Simulation summary

HfV3Al2C2 in P3m1 | PBEsol | volume of the unit cell 102.3 Å³ | number of atoms in the cell 8
Nb2Pd in I4/mcm | r²SCAN | volume of the unit cell 209.2 Å³ | number of formula units Z 4
LiNbPtZn in F-43m | PET-OMat-S (machine-learned potential) | volume of the unit cell (16 atoms) 238.2 Å³
TaWAl4 in P4/mmm | PBEsol | volume of the unit cell (Z = 1) 93.80 Å³
Cu3Sc2GaO6 in P63/mcm | r²SCAN | volume of the unit cell 290.9 Å³ | number of formula units Z 2
Fe2IrSi in F-43m | r²SCAN | volume of the unit cell 194.9 Å³ | number of formula units Z 4 | volume per atom 12.18 Å³
Cd2HgSeTe2 in Imm2 | PET-MAD-S 1.6+D3(BJ) (machine-learned potential) | volume of the unit cell (Z = 2) 391.4 Å³
BeCdSn2P4 in I-4 | r²SCAN | volume of the unit cell (16 atoms) 360.5 Å³
BaSrTe2 in R-3m | PET-MAD-S 1.6 (machine-learned potential) | volume of the unit cell (hexagonal axes) 485.5 Å³ | number of atoms in the cell 12
KYAg10 in P6/mmm | PBEsol | volume of the unit cell (Z = 1) 242.4 Å³ | volume per atom 20.20 Å³
BeCu2GeS4 in Aem2 | PBEsol (remark: doubtful: it relaxed to a cell whose proportions differ from the given one's by over 8%) | volume of the unit cell 540.5 Å³ | number of atoms in the cell 32
Sn2GeTe3 in C2/c | PBEsol | volume of the unit cell 699.1 Å³ | number of atoms in the cell 24 | volume per atom 29.13 Å³
W2HfSnS8 in C2/m | PBEsol | volume of the unit cell 499.9 Å³ | number of atoms in the cell 24
SrCaO2 in P4/mmm | PET-OMat-S (machine-learned potential) | volume of the unit cell 64.03 Å³ | number of formula units Z 1
SiGeS2Se2 in Imma | SevenNet-l3i5+D3(BJ) (machine-learned potential) (remark: doubtful: it relaxed to a cell whose proportions differ from the given one's by over 8%) | volume of the unit cell 603.3 Å³ | number of atoms in the cell 24 | volume per atom 25.14 Å³
PbTiO2S in P4/mmm | SevenNet-l3i5 (machine-learned potential) | volume of the unit cell (Z = 1) 78.21 Å³